InGa2N2As (P3m1), (11-20) surface, 7.1 Å film
functional: optB88-vdW
surface EA: 4.5 eV

In2PbF4 (I4/mmm), sheet, 4 layers
functional: vdW-DF3-opt1
surface EA: 3.6 eV